SrMg5Ge2O (Cm)
functional: PBEsol
average first-shell bond length around the Ge site: 3.219 Å